Computed values

When Rh2O3(II)-type In₂O₃ is calculated with r²SCAN with HSE06 band edges, the p-type Fermi-level pinning energy relative to the valence band maximum is 1.22 eV and the n-type doping limit (E_CBM − EF) is -2.18 eV.
When the (110) Sc₂TaRu₃ surface (Cmmm) (top layer half a plane of Ru, then Sc, Ru and Ta) is calculated with DFT (r2SCAN), the mean tensile surface stress (τ11 + τ22)/2 is 1.9 N/m.
When gugiaite (Ca₂BeSi₂O₇) is calculated with DFT (r2SCAN), the calculated minimum direct band gap is 6.07 eV.
We ran r²SCAN+rVV10 on C₁₇H₁₄O₅S (P1̄) and found that its average Bader charge of C is 0.12 e, its average Bader charge of H is 0.08 e, its average Bader charge of O is -1.27 e and its average Bader charge of S is 3.19 e.
When La₃IrBiO (P2₁/m) is calculated with r²SCAN+rVV10, the shear modulus is 25.9 GPa, the Young's modulus E is 67.0 GPa, the Poisson's ratio (μ) is 0.30, the D_calc is 7.88 g/cm3, the bulk modulus B is 54.0 GPa and the A^U is 0.41.
When Heusler Cu₂MnSn (spin arrangement: tetrahedral) is calculated with DFT (PBEsol) (remark: doubtful), the ΔE vs. the calculation with initially parallel spins is 55.60 meV per Mn atom.
We ran DFT (r2SCAN) on ZrTiAs₂ (P6₃mc) and found that its reflectivity at 450 nm is 41 %, its reflectivity at 550 nm is 46 %, its reflectivity at 633 nm is 50 % and its reflectivity at 650 nm is 52 %.
When AgAlTeS (Cc) is calculated with r²SCAN+rVV10, the single-crystal elastic constant C11 is 84.8 GPa, the single-crystal elastic constant C12 is 39.3 GPa, the single-crystal elastic constant C13 is 51.3 GPa, the single-crystal elastic constant C22 is 87.4 GPa, the single-crystal elastic constant C23 is 53.1 GPa and the single-crystal elastic constant C33 is 70.5 GPa.
When a PdSn/InAlP₂(110) stack is calculated with DFT (r2SCAN), the interfacial energy σ is 0.77 J/m2.
We ran r²SCAN+SOC on CdZnTe₂ (Pmm2) ((001) in-plane biaxial strain of +2%, no out-of-plane cell relaxation) and found that its calculated electronic band gap is 0.94 eV.
We ran r²SCAN+rVV10 on C12H22Si2 (P21/c) and found that its bulk-to-shear modulus ratio is 1.75, its longitudinal sound velocity is 3.82 km/s, its shear sound velocity is 2.18 km/s, its Debye-averaged speed of sound is 2.42 km/s, its θD is 342 K and its κL,min is 1.0 W/m·K.
We ran PET-OMat-S (machine-learned potential) on Mn₄Ni₄BiSb₃ (P4̄3m) and found that its frequency of the lowest Γ-point optical mode (negative values denote imaginary frequencies) is 87.07 cm-1.